Simulation summary

[DFT-r2SCAN] Rb2GdGaSi4O12 in C2/c: TMF = 1.2 K, TCW = -1.2 K, spin-wave bandwidth = 0.089 meV, maximum magnon velocity = 0.050 km s⁻¹